* SrMgF4 [Cmc21]: DFT (r2SCAN) unit cell volume 318.5 Å³, number of atoms in the cell 24, volume per atom 13.27 Å³
* cubic Al1 O2 Rb1 [Fd-3m]: PET-MAD-S 1.6 (machine-learned potential) unit cell volume 515.6 Å³, number of formula units Z 8
* kotulskite (PdTe) [P63/mmc]: DFT (PBEsol) unit cell volume 84.08 Å³, number of atoms in the cell 4, volume per atom 21.02 Å³
* tetragonal Al2 La1 Lu1 O6 [P4/nbm]: MACE-MPA-0 (machine-learned potential) unit cell volume 211.8 Å³, number of atoms in the cell 20, volume per atom 10.59 Å³
* orthorhombic S3 Ti1 [Cmcm]: rVV10 unit cell volume (Z = 4) 309.2 Å³
* ThBC [Cmcm]: DFT (PBE) unit cell volume 174.8 Å³, number of atoms in the cell 12
* monoclinic Fe4 Ge3 Si5 [C2]: PET-OMat-S (machine-learned potential) unit cell volume (24 atoms) 375.8 Å³
* LaPtGaSi [Cmcm]: PET-OMat-S (machine-learned potential) unit cell volume (Z = 4) 333.7 Å³
* beta-Mg2P2O7 [C2/m]: SevenNet-0+D3(BJ) (machine-learned potential) unit cell volume 235.7 Å³, number of formula units Z 2
* Cu3Au-type Pt3In: AM05 unit cell volume 63.41 Å³, number of formula units Z 1
* monoclinic Ag1 Mn1 O7 V2 [C2]: r2SCAN+U unit cell volume (Z = 2) 286.4 Å³
* monoclinic Ga1 P1 Rb1 [C2/m]: WC unit cell volume 300.6 Å³, number of formula units Z 4
* chalcopyrite CdGeP2: DFT (r2SCAN) unit cell volume (16 atoms) 359.5 Å³, volume per atom 22.47 Å³
* tetragonal Ag4 Al1 Sc5 [P4/mmm]: r2SCAN+SOC unit cell volume 198.3 Å³, number of atoms in the cell 10
* rhombohedral Bi10 Te3 [R-3m]: r2SCAN+D3(BJ) unit cell volume (hexagonal axes, Z = 3) 1371 Å³
* hexagonal Al1 Ga1 In2 S6 [P-6m2]: PET-OMat-S (machine-learned potential) unit cell volume 214.4 Å³, number of formula units Z 1
* tetragonal Ir2 Si2 Y1 [I4/mmm]: MACE-MPA-0 (machine-learned potential) unit cell volume (Z = 2) 166.0 Å³, volume per atom 16.60 Å³
* tetragonal Al1 Cu2 Ga1 S4 [I-4]: SevenNet-0+D3(BJ) (machine-learned potential) unit cell volume 290.5 Å³, number of formula units Z 2, volume per atom 18.16 Å³
* monoclinic Al2 Ce1 In6 Pd2 [C2/m]: PET-OMat-S (machine-learned potential) unit cell volume (Z = 2) 493.1 Å³
* triclinic Br2 Se2 V1 [P-1]: r2SCAN+rVV10 unit cell volume 251.3 Å³, number of formula units Z 2
* hexagonal Br1 Fr6 I1 O2 [P-6m2]: HSE12 unit cell volume 429.7 Å³, number of atoms in the cell 10, volume per atom 42.97 Å³
* rhombohedral I2 Se1 Sr2 [R-3m]: BEEF-vdW unit cell volume (hexagonal axes) 629.7 Å³, number of formula units Z 3
* orthorhombic Hf3 Sc1 Ti2 [Amm2]: hybrid DFT (HSE06) unit cell volume 253.2 Å³, number of formula units Z 2, volume per atom 21.10 Å³
* TiPtGe [P-6m2]: hybrid DFT (HSE06) unit cell volume (3 atoms) 45.64 Å³, volume per atom 15.21 Å³